Simulation summary

r2SCAN+rVV10 with HSE06 band edges run on cubic CsCl (110)/monoclinic TiS3 (001) junction finished: valence-band offset (CsCl minus TiS3) = -0.850 eV, conduction-band offset (CsCl minus TiS3) = 4.65 eV
r2SCAN+rVV10 with HSE06 band edges run on tetragonal InGaP2 (100) [zincblende (110)]/orthorhombic Sc2Te3 (001) junction finished: valence-band offset (InGaP2 minus Sc2Te3) = -0.80 eV, conduction-band offset (InGaP2 minus Sc2Te3) = 0.65 eV
r2SCAN+rVV10 with HSE06 band edges run on cubic Ba2MgWO6 (110)/cubic Si (100) junction, coincidence cell 4 finished: valence-band offset (Ba2MgWO6 minus Si) = -3.55 eV, conduction-band offset (Ba2MgWO6 minus Si) = -0.378 eV
r2SCAN+rVV10 with HSE06 band edges run on cubic RuS2 (100)/rhombohedral NaLuS2 (10-14) junction finished: valence-band offset (RuS2 minus NaLuS2) = 0.62 eV, conduction-band offset (RuS2 minus NaLuS2) = -0.88 eV
r2SCAN+rVV10 with HSE06 band edges run on trigonal BaMg2Bi2 (0001)/cubic CdSe (111)A junction, coincidence cell 2 finished: valence-band offset (BaMg2Bi2 minus CdSe) = 1.39 eV, conduction-band offset (BaMg2Bi2 minus CdSe) = 0.572 eV
r2SCAN+rVV10 with HSE06 band edges run on orthorhombic InBr (110)/monoclinic BiO2 (11-1) junction finished: valence-band offset (InBr minus BiO2) = 2.40 eV, conduction-band offset (InBr minus BiO2) = 1.40 eV
r2SCAN+rVV10 with HSE06 band edges run on ε-GaSe (0001)/TiO2 (110) (P4_2/mnm) junction finished: valence-band offset (GaSe minus TiO2) = 2.48 eV, conduction-band offset (GaSe minus TiO2) = 0.882 eV
r2SCAN+rVV10 with HSE06 band edges run on rhombohedral AgScO2 (0001)/hexagonal MoSe2 (0001) junction finished: valence-band offset (AgScO2 minus MoSe2) = 0.38 eV, conduction-band offset (AgScO2 minus MoSe2) = 2.50 eV
r2SCAN+rVV10 with HSE06 band edges run on cubic NaBr (100)/orthorhombic PtGeSe (010) junction finished: valence-band offset (NaBr minus PtGeSe) = -1.80 eV, conduction-band offset (NaBr minus PtGeSe) = 2.64 eV
r2SCAN+rVV10 with HSE06 band edges run on Fd-3m MgAl2O4(111) on C2/c Ta2O5(100) finished: valence-band offset (MgAl2O4 minus Ta2O5) = 0.0408 eV, conduction-band offset (MgAl2O4 minus Ta2O5) = 2.62 eV
r2SCAN+rVV10 with HSE06 band edges run on rhombohedral Ge4As2Te7 (0001)/rhombohedral Bi2Te2Se (0001) junction finished: valence-band offset (Ge4As2Te7 minus Bi2Te2Se) = 0.801 eV
r2SCAN+rVV10 with HSE06 band edges run on orthorhombic Si2CN4 (100)/cubic Ca3BiN (100) junction, coincidence cell 2 finished: valence-band offset (Si2CN4 minus Ca3BiN) = -3.66 eV, conduction-band offset (Si2CN4 minus Ca3BiN) = 1.40 eV
r2SCAN+rVV10 with HSE06 band edges run on cubic Si (100)/SiC (100) (F-43m) junction, coincidence cell 2 finished: valence-band offset (Si minus SiC) = 1.08 eV, conduction-band offset (Si minus SiC) = -0.0307 eV [observed: the interface of Si with SiC: valence band offset 1.75 eV (Si's edge is the higher, not a direct junction; aligned via common SiO2 conduction band edge; (100)Si; same for all SiC polytypes and faces, internal photoemission)]
r2SCAN+rVV10 with HSE06 band edges run on cubic PtP2 (110)/hexagonal WS2 (0001) junction finished: valence-band offset (PtP2 minus WS2) = -0.29 eV, conduction-band offset (PtP2 minus WS2) = -0.03 eV
r2SCAN+rVV10 with HSE06 band edges run on rhombohedral AgInO2 (01-12)/monoclinic La2SiO5 (010) junction finished: valence-band offset (AgInO2 minus La2SiO5) = 1.44 eV, conduction-band offset (AgInO2 minus La2SiO5) = -3.19 eV
r2SCAN+rVV10 with HSE06 band edges run on rhombohedral InF3 (01-12)/HfO2 (011) (Pbca) junction finished: valence-band offset (InF3 minus HfO2) = -2.48 eV, conduction-band offset (InF3 minus HfO2) = -2.05 eV
r2SCAN+rVV10 with HSE06 band edges run on hexagonal CdSe (10-10)/orthorhombic FeP2 (010) junction finished: valence-band offset (CdSe minus FeP2) = -0.29 eV, conduction-band offset (CdSe minus FeP2) = -0.45 eV
r2SCAN+rVV10 with HSE06 band edges run on F-43m ThNiSn(110) on Cmcm YBO3(100) finished: valence-band offset (ThNiSn minus YBO3) = 4.43 eV, conduction-band offset (ThNiSn minus YBO3) = -2.46 eV
r2SCAN+rVV10 with HSE06 band edges run on rhombohedral RbSmS2 (0001)/cubic GaAs (111)B junction (remark: 4f levels left out) finished: valence-band offset (RbSmS2 minus GaAs) = -2.20 eV, conduction-band offset (RbSmS2 minus GaAs) = -0.419 eV
HSE06 run on cubic ZnSe (110)/tetragonal InGaP2 (100) [zincblende (110)] junction (remark: not checked against measurements) finished: valence-band offset (ZnSe minus InGaP2) = -0.59 eV, conduction-band offset (ZnSe minus InGaP2) = -0.04 eV
r2SCAN+rVV10 with HSE06 band edges run on cubic NaCl (110)/hexagonal LiO (11-20) junction finished: valence-band offset (NaCl minus LiO) = -2.25 eV, conduction-band offset (NaCl minus LiO) = 0.0727 eV
r2SCAN+rVV10 with HSE06 band edges run on trigonal SiO2 (10-10)/tetragonal SnO2 (100) junction finished: valence-band offset (SiO2 minus SnO2) = -0.37 eV, conduction-band offset (SiO2 minus SnO2) = 4.64 eV
r2SCAN+rVV10 with HSE06 band edges run on orthorhombic perovskite NaMgF3 (010)/cubic HfO2 (110) junction finished: valence-band offset (NaMgF3 minus HfO2) = -3.18 eV, conduction-band offset (NaMgF3 minus HfO2) = 1.00 eV
r2SCAN+rVV10 with HSE06 band edges run on P-4m2 AlInAs2(100) [zincblende (110)] on P42/nmc ZrO2(100) finished: valence-band offset (AlInAs2 minus ZrO2) = 3.96 eV, conduction-band offset (AlInAs2 minus ZrO2) = -0.33 eV
r2SCAN+rVV10 with HSE06 band edges run on chalcopyrite CuBS2 (101)/wolframite-type NiWO4 (120) junction finished: valence-band offset (CuBS2 minus NiWO4) = 1.83 eV, conduction-band offset (CuBS2 minus NiWO4) = 0.68 eV
r2SCAN+rVV10 with HSE06 band edges run on trigonal Hf2N2S (0001)/t-ZrO2 (101) junction finished: valence-band offset (Hf2N2S minus ZrO2) = 2.18 eV, conduction-band offset (Hf2N2S minus ZrO2) = -1.76 eV
r2SCAN+rVV10 with HSE06 band edges run on Fm-3m SrTe(100) on P63mc GaN(10-10) finished: valence-band offset (SrTe minus GaN) = 1.01 eV, conduction-band offset (SrTe minus GaN) = 0.0103 eV
r2SCAN+rVV10 with HSE06 band edges run on B2 TlCl (100)/tetragonal BaSrTi2O6 (110) [perovskite (100)] junction finished: valence-band offset (TlCl minus BaSrTi2O6) = 1.10 eV
r2SCAN+rVV10 with HSE06 band edges run on P-4m2 InGaP2(100) [zincblende (110)] on Pm-3m SrTiO3(110) finished: valence-band offset (InGaP2 minus SrTiO3) = 2.94 eV, conduction-band offset (InGaP2 minus SrTiO3) = 1.39 eV
r2SCAN+rVV10 with HSE06 band edges run on Fm-3m BaO(100) on Cmm2 V2MoO8(100) finished: valence-band offset (BaO minus V2MoO8) = 0.558 eV, conduction-band offset (BaO minus V2MoO8) = 1.84 eV
r2SCAN+rVV10 with HSE06 band edges run on cubic SiC2N4 (111)/orthorhombic FeP2 (010) junction finished: valence-band offset (SiC2N4 minus FeP2) = -1.50 eV, conduction-band offset (SiC2N4 minus FeP2) = 2.45 eV
r2SCAN+rVV10 with HSE06 band edges run on orthorhombic SrBi2Ta2O9 (110)/rhombohedral MoS2 (0001) junction finished: valence-band offset (SrBi2Ta2O9 minus MoS2) = -1.44 eV, conduction-band offset (SrBi2Ta2O9 minus MoS2) = 0.88 eV